formula  space group  functional  remark  result
SnVF$_4$  No. 15  r²SCAN+U  has imaginary modes  most negative phonon frequency -68 cm-1; frequency of the highest phonon mode 487 cm-1; highest zone-center longitudinal optical phonon frequency 487 cm-1
ScNbSb  No. 139  DFT-r2SCAN  -  heat of formation -0.7 eV per atom